Calculated properties

Within DFT (r2SCAN), HfAs [P2₁3, #198] is found to have a conventional cell volume (Z = 4) of 148.4 Å³ and a volume per atom of 18.55 Å³.
Within DFT (PBEsol), LaZrPd₂Ge₂ [P-3m1, #164] is found to have a volume of the conventional unit cell (Z = 1) of 117.3 Å³.
K₂Hf₂O₅ [C2/m, #12] was studied in DFT (r2SCAN), where its conventional cell volume equals 325.1 Å³, its number of formula units Z equals 2 and its volume per atom equals 18.06 Å³.
ZrPtNiPd₃ [R3m, #160] was studied in EAM (force field), where its volume of the conventional unit cell (hexagonal axes, 18 atoms) equals 283.1 Å³.